Calculated properties

Formula & Symmetry & System & Functional & ρ(300 K) [μΩ cm] \\
\hline
tetragonal PtCoSi4 & P4/mmm & at 12 GPa & PBEsol & 13 \\
tetragonal OsLaSi3 & I4mm & - & PBEsol with spin–orbit coupling & 31 \\
tetragonal ZnHfMg & I4mm & - & r²SCAN & 22 \\
tetragonal AuPtY2 & P4/mmm & - & r²SCAN & 22 \\